Simulation summary

Pt1 W3 in Pm-3n, cubic; WC; conventional cell volume (8 atoms): 124.8 Å³; volume per atom: 15.61 Å³
Au1 Pt2 Sc1 in I-4m2, tetragonal; r2SCAN; unit-cell volume (Z = 2): 132.0 Å³; volume per atom: 16.50 Å³
2H-GaCuO2 in P63/mmc, hexagonal; PBE; cell volume: 90.99 Å³; number of formula units Z: 2
Co3Al in P4/mmm; LDA; volume of the conventional unit cell: 42.05 Å³; number of formula units Z: 1; volume per atom: 10.51 Å³